{"compound": "ScMnPt6", "space_group": "P4/mmm", "method": "r²SCAN", "Sc 3d partial density of states at the Fermi level per eV per Sc atom": 0.27, "Mn 3d partial density of states at the Fermi level per eV per Mn atom": 0.25, "Pt 5d partial density of states at the Fermi level per eV per Pt atom": 0.85}